With Boltzmann equation in PET-MAD, on a structure that the potential relaxed and DFT didn't, we obtain for TiPN$_{3}$ (space group Cc, #9) (temperature: 300) a Tr(κ$_{L}$)/3 at 300 K (BTE, ML interatomic potential) of 9.33 W m-1 K-1, a largest principal value of the lattice thermal conductivity tensor at 300 K (machine learning interatomic potential, phonon BTE) of 11.72 W m-1 K-1, a phonon thermal conductivity κ$_{ph}$ in the direction where it is lowest, from the Boltzmann equation with an ML potential at 300 K of 7.88 W m-1 K-1, a lattice thermal conductivity anisotropy ratio κ$_{max}$/κ$_{min}$ at 300 K (BTE, machine-learned potential) of 1.49, a direction-averaged LTC in the isotopically pure limit at 300 K (MLP-based phonon BTE) of 9.35 W m-1 K-1 and an average fractional linewidth Γ/ω at T = 300 K from the phonon BTE with an ML potential of 1.6 %.

Calculations on ZrIrAs (space group F-43m) (temperature: 300) with Boltzmann equation in PET-MAD, on a structure that the potential relaxed and DFT didn't yield a Tr(κ$_{L}$)/3 at 300 K (BTE, ML interatomic potential) of 8.44 W m-1 K-1, a largest principal value of the lattice thermal conductivity tensor at 300 K (machine learning interatomic potential, phonon BTE) of 8.44 W m-1 K-1, a phonon thermal conductivity κ$_{ph}$ in the direction where it is lowest, from the Boltzmann equation with an ML potential at 300 K of 8.44 W m-1 K-1, a lattice thermal conductivity anisotropy ratio κ$_{max}$/κ$_{min}$ at 300 K (BTE, machine-learned potential) of 1.00, a direction-averaged LTC in the isotopically pure limit at 300 K (MLP-based phonon BTE) of 8.55 W m-1 K-1 and an average fractional linewidth Γ/ω at T = 300 K from the phonon BTE with an ML potential of 1.0 %.

Calculations on La3AgSiSe7 (space group P63) (temperature: 300) with Boltzmann equation in PET-MAD, on a structure that the potential relaxed and DFT didn't yield a Tr(κ$_{L}$)/3 at 300 K (BTE, ML interatomic potential) of 1.12 W m-1 K-1, a largest principal value of the lattice thermal conductivity tensor at 300 K (machine learning interatomic potential, phonon BTE) of 1.58 W m-1 K-1, a phonon thermal conductivity κ$_{ph}$ in the direction where it is lowest, from the Boltzmann equation with an ML potential at 300 K of 0.88 W m-1 K-1, a lattice thermal conductivity anisotropy ratio κ$_{max}$/κ$_{min}$ at 300 K (BTE, machine-learned potential) of 1.80, a direction-averaged LTC in the isotopically pure limit at 300 K (MLP-based phonon BTE) of 1.13 W m-1 K-1 and an average fractional linewidth Γ/ω at T = 300 K from the phonon BTE with an ML potential of 2.3 %.

With Boltzmann equation in PET-MAD, on a structure that the potential relaxed and DFT didn't, we obtain for Li2Ge2O5 (space group Pmn21) (temperature: 300) a Tr(κ$_{L}$)/3 at 300 K (BTE, ML interatomic potential) of 7.56 W m-1 K-1, a largest principal value of the lattice thermal conductivity tensor at 300 K (machine learning interatomic potential, phonon BTE) of 9.14 W m-1 K-1, a phonon thermal conductivity κ$_{ph}$ in the direction where it is lowest, from the Boltzmann equation with an ML potential at 300 K of 4.63 W m-1 K-1, a lattice thermal conductivity anisotropy ratio κ$_{max}$/κ$_{min}$ at 300 K (BTE, machine-learned potential) of 1.97, a direction-averaged LTC in the isotopically pure limit at 300 K (MLP-based phonon BTE) of 7.67 W m-1 K-1 and an average fractional linewidth Γ/ω at T = 300 K from the phonon BTE with an ML potential of 2.7 %.

With Boltzmann equation in PET-OMat, on a structure that the potential relaxed and DFT didn't, we obtain for SmMgCuAs$_{2}$ (space group P3m1, #156) (temperature: 300) a Tr(κ$_{L}$)/3 at 300 K (BTE, ML interatomic potential) of 1.26 W m-1 K-1, a largest principal value of the lattice thermal conductivity tensor at 300 K (machine learning interatomic potential, phonon BTE) of 1.59 W m-1 K-1, a phonon thermal conductivity κ$_{ph}$ in the direction where it is lowest, from the Boltzmann equation with an ML potential at 300 K of 0.60 W m-1 K-1, a lattice thermal conductivity anisotropy ratio κ$_{max}$/κ$_{min}$ at 300 K (BTE, machine-learned potential) of 2.65, a direction-averaged LTC in the isotopically pure limit at 300 K (MLP-based phonon BTE) of 1.28 W m-1 K-1 and an average fractional linewidth Γ/ω at T = 300 K from the phonon BTE with an ML potential of 6.9 %.

Calculations on MoFeGe (space group F$\bar{4}$3m, #216) (temperature: 300) with Boltzmann equation in PET-OMat, on a structure that the potential relaxed and DFT didn't yield a Tr(κ$_{L}$)/3 at 300 K (BTE, ML interatomic potential) of 28.61 W m-1 K-1, a largest principal value of the lattice thermal conductivity tensor at 300 K (machine learning interatomic potential, phonon BTE) of 28.61 W m-1 K-1, a phonon thermal conductivity κ$_{ph}$ in the direction where it is lowest, from the Boltzmann equation with an ML potential at 300 K of 28.61 W m-1 K-1, a lattice thermal conductivity anisotropy ratio κ$_{max}$/κ$_{min}$ at 300 K (BTE, machine-learned potential) of 1.00, a direction-averaged LTC in the isotopically pure limit at 300 K (MLP-based phonon BTE) of 32.82 W m-1 K-1 and an average fractional linewidth Γ/ω at T = 300 K from the phonon BTE with an ML potential of 0.5 %.

Calculations on BaThO3 (space group Pnma) (temperature: 300) with Boltzmann equation in PET-MAD, on a structure that the potential relaxed and DFT didn't yield a Tr(κ$_{L}$)/3 at 300 K (BTE, ML interatomic potential) of 1.74 W m-1 K-1, a largest principal value of the lattice thermal conductivity tensor at 300 K (machine learning interatomic potential, phonon BTE) of 1.78 W m-1 K-1, a phonon thermal conductivity κ$_{ph}$ in the direction where it is lowest, from the Boltzmann equation with an ML potential at 300 K of 1.71 W m-1 K-1, a lattice thermal conductivity anisotropy ratio κ$_{max}$/κ$_{min}$ at 300 K (BTE, machine-learned potential) of 1.04, a direction-averaged LTC in the isotopically pure limit at 300 K (MLP-based phonon BTE) of 1.74 W m-1 K-1 and an average fractional linewidth Γ/ω at T = 300 K from the phonon BTE with an ML potential of 5.9 %.

With Boltzmann equation in PET-MAD, on a structure that the potential relaxed and DFT didn't, we obtain for LuCuO$_{2}$ (space group R$\bar{3}$m, #166) (temperature: 300) a Tr(κ$_{L}$)/3 at 300 K (BTE, ML interatomic potential) of 16.47 W m-1 K-1, a largest principal value of the lattice thermal conductivity tensor at 300 K (machine learning interatomic potential, phonon BTE) of 17.56 W m-1 K-1, a phonon thermal conductivity κ$_{ph}$ in the direction where it is lowest, from the Boltzmann equation with an ML potential at 300 K of 15.92 W m-1 K-1, a lattice thermal conductivity anisotropy ratio κ$_{max}$/κ$_{min}$ at 300 K (BTE, machine-learned potential) of 1.10, a direction-averaged LTC in the isotopically pure limit at 300 K (MLP-based phonon BTE) of 16.60 W m-1 K-1 and an average fractional linewidth Γ/ω at T = 300 K from the phonon BTE with an ML potential of 1.4 %.